First-principles data

orthorhombic Ni3Ru2Cu2Mo (space group Pmm2, No. 25) | DFT-r2SCAN | cell volume V 98.19 Å³ | number of atoms in the cell 8
monoclinic Fe2OBr4 (space group C2/m, No. 12) | r2SCAN+U+rVV10 | unit cell volume (Z = 2) 422.7 Å³